r2SCAN predicts that MnCeNa₂S₄ (Imma) has a unit cell volume of 687.4 Å³ and a number of atoms in the cell of 32.
r²SCANh predicts that Mn2SiTe4 (Pccm) has a unit-cell volume of 481.6 Å³ and a number of formula units Z of 2.